Calculated properties

| crystal | space group | functional | result |
|---|---|---|---|
| KZn2F5 | Immm | DFT (PBEsol) | cell volume 190.7 Å³; number of atoms in the cell 16; volume per atom 11.92 Å³ |
| κ-Fe<sub>3</sub>AlC | Pm-3m, no. 221 | DFT (PBE) | cell volume 52.87 Å³; number of formula units Z 1 |
| PdAgO<sub>2</sub> | P6<sub>3</sub>/mmc, no. 194 | r2SCAN meta-GGA | cell volume (Z = 2) 107.6 Å³ |
| CeNi2Si3 | I4/mmm | DFT (PBEsol) | cell volume 362.9 Å³; number of formula units Z 4 |
| TiMoSeTe<sub>3</sub> | C2/m, no. 12 | r²SCAN+rVV10 | cell volume 595.0 Å³; number of formula units Z 4; volume per atom 24.79 Å³ |
| La<sub>2</sub>Cu | Pnnm, no. 58 | BEEF-vdW | cell volume 194.7 Å³; number of formula units Z 2 |
| ZrTi2N3I3 | Pmmn | DFT (PBE) | cell volume 452.5 Å³; number of formula units Z 2 |
| Ga2Te3 | I-42d | r²SCAN+rVV10 | cell volume (Z = 8) 1235 Å³ |
| NbTi<sub>3</sub>C<sub>2</sub> | Pm, no. 6 | N12 | cell volume 77.68 Å³; number of formula units Z 1 |
| Tl<sub>6</sub>Si<sub>5</sub> | R-3c, no. 167 | r²SCAN+D3(BJ)-ATM | cell volume (hexagonal axes, Z = 6) 1676 Å³ |
| La3Tl3Se2STe3 | Cm | HSE06 hybrid DFT | cell volume 838.7 Å³; number of atoms in the cell 24 |
| ordered W<sub>0.5</sub>Mo<sub>0.5</sub>O<sub>3</sub> | Imma, no. 74 | optB88-vdW | cell volume (32 atoms) 454.2 Å³ |
| SrPdSb | P6<sub>3</sub>/mmc, no. 194 | MS-B86bl | cell volume (6 atoms) 167.1 Å³; volume per atom 27.85 Å³ |
| V<sub>3</sub>Ru | Fm-3m, no. 225 | r2SCAN meta-GGA | cell volume 210.1 Å³; number of atoms in the cell 16 |
| Ca<sub>2</sub>PdGa<sub>7</sub> | P-4m2, no. 115 | r2SCAN meta-GGA | cell volume 193.0 Å³; number of formula units Z 1 |
| ZrGa<sub>2</sub>In | P4/mmm, no. 123 | PET-MAD-S 1.6 (machine-learned potential) | cell volume 75.45 Å³; number of atoms in the cell 4; volume per atom 18.86 Å³ |
| indium beta-alumina (InAl<sub>11</sub>O<sub>17</sub>) | - | r2SCAN meta-GGA | cell volume 620.1 Å³; number of formula units Z 2; volume per atom 10.69 Å³ |
| ordered Sn<sub>0.125</sub>Ge<sub>0.125</sub>Si<sub>0.75</sub> | Cm, no. 8 | GAM | cell volume (16 atoms) 354.5 Å³; volume per atom 22.16 Å³ |
| SrSnF<sub>6</sub> | R-3m, no. 166 | vdW-DF2 | cell volume (hexagonal axes, Z = 3) 351.9 Å³ |
| AlMg<sub>2</sub>SbO<sub>6</sub> | R3, no. 146 | SevenNet-l3i5+D3(BJ) (machine-learned potential) | cell volume (hexagonal axes, Z = 3) 303.4 Å³ |
| La<sub>2</sub>Pd<sub>2</sub>ZnSn | Pmc2<sub>1</sub>, no. 26 | HSE06 hybrid DFT | cell volume (12 atoms) 277.9 Å³ |
| ordered Hf<sub>0.5</sub>Ti<sub>0.5</sub>Ta<sub>0.5</sub>Nb<sub>0.5</sub>B<sub>4</sub> | Pmmm, no. 47 | DFT (PBEsol) | cell volume (12 atoms) 108.9 Å³ |
| Hf<sub>2</sub>CBi | P6<sub>3</sub>/mmc, no. 194 | r2SCAN meta-GGA | cell volume 145.1 Å³; number of atoms in the cell 8 |
| Ni<sub>4</sub>InSb | P-6m2, no. 187 | PET-OMat-S (machine-learned potential) | cell volume 83.89 Å³; number of formula units Z 1 |